{"compound": "PbSn", "space_group": "R-3m", "method": "DFT-PBE", "unit-cell volume (hexagonal axes) [Å³]": 180.7, "number of formula units Z": 3}